Simulation summary

AM05 run on UBi2 [Pnma] (remark: another spin order may be lower) finished: net moment = 2.18 μB/formula unit
DFT (PBE) run on Co2FeAl [Cmmm] (remark: another spin order may be lower) finished: magnetic moment = 4.80 μB/formula unit
DFT (r2SCAN) run on rhombohedral lithium magnesium hydride (LiMgH3) [R3] finished: net moment = 0.00 μB/formula unit
r²SCAN+U run on triclinic cobalt palladium zirconium oxide (CoPd2ZrO6) [P1] finished: net magnetic moment = 0.00 μB/formula unit
DFT (r2SCAN) run on rhombohedral Fe2Co3Ni2 intermetallic [R3m] (remark: another spin order may be lower) finished: magnetic moment = 12.40 μB/formula unit
DFT (PBE) run on ZrNiSb [Pnma] finished: net moment = 0.00 μB/formula unit
DFT (PBEsol) run on tetragonal Ni3Au5 intermetallic [P4mm] (remark: another spin order may be lower) finished: total spin moment per formula unit = 0.95 μB
r²SCAN+U+rVV10 run on trigonal calcium nickel fluoride (Ca2NiF6) [P-3] (remark: the magnetic order is undecided) finished: magnetic moment per formula unit = 2.00 μB
DFT (r2SCAN) run on tetragonal tantalum molybdenum silicide (TaMo2Si6) [I4/mmm] finished: total magnetization per formula unit = 0.00 μB
r²SCAN+rVV10 run on orthorhombic ruthenium telluride (Ru3Te5) [Cmc2_1] finished: magnetic moment per formula unit = 0.00 μB
DFT (r2SCAN) run on monoclinic RhSn4 intermetallic [C2/m] finished: net moment = 0.00 μB/formula unit
DFT (r2SCAN) run on cubic TbTaRu2 intermetallic [Fm-3m] (remark: 4f moments left out) finished: net magnetic moment = 0.00 μB/formula unit
DFT (PBE) run on hexagonal IrCo3 intermetallic [P-6m2] finished: net magnetic moment = 5.30 μB/formula unit
DFT (r2SCAN) run on tetragonal Fe2Rh8PtAuGa4 [I4/mmm] (remark: doubtful: it relaxed to a cell whose proportions differ from the given one's by over 8%; another spin order may be lower) finished: total spin moment = 11.03 μB/formula unit
DFT (r2SCAN) run on orthorhombic lanthanum iridium oxide (LaIrO) [Cmcm] finished: total spin moment = 0.00 μB per formula unit
r²SCAN+D4 run on CaCu5-type LaNi5 finished: net magnetic moment = 1.76 μB per formula unit